Calculated properties

r2SCAN gives Au2AgIn (Fm-3m) a cell volume per atom of 18.4 Å³/atom.